crystal & space group & functional & bulk modulus K [GPa] \\
\hline
W4Co2InSn & Cmcm, no. 63 & r²SCAN & 176 \\
AcMg & Pm-3m, no. 221 & r²SCAN & 31 \\
θ-Fe4Al13 & C2/m, no. 12 & r²SCAN & 127 \\
Ti3Si & Pm-3m, no. 221 & r²SCAN & 137 \\
Pr5C2Cl9 & P-1, no. 2 & r²SCAN & 39 \\
Cu2HgSnTe2Se2 & C2, no. 5 & r2SCAN+rVV10 & 57 \\
trimanganese silicide & I4/mmm, no. 139 & r²SCAN & 150 \\
Ni2O2·H2O & P-1 & r2SCAN+U+rVV10 & 87 \\
La4Cu3MoO12 & P2_1/m, no. 11 & r2SCAN+U & 116 \\
AgSn5Sb4 & I4/mmm, no. 139 & r2SCAN+rVV10 & 59 \\
In(SH)S & Pmn2_1, no. 31 & r²SCAN & 53 \\
Fe2Pt7 & Fmmm & PET-OMat-S (machine-learned potential) & 194 \\
Ti3VMo & P2_1/m, no. 11 & r²SCAN & 128 \\
Hf3CuAl3Si2 & P-62m & r²SCAN & 143 \\
SnSi23 & Pm-3n, no. 223 & r²SCAN & 83 \\
HfPd2O6 & P-31m, no. 162 & DFT-LDA & 239 \\
Y3As2Te & P-3m1, no. 164 & r²SCAN & 75 \\
NbPd2 & Immm, no. 71 & r²SCAN & 211 \\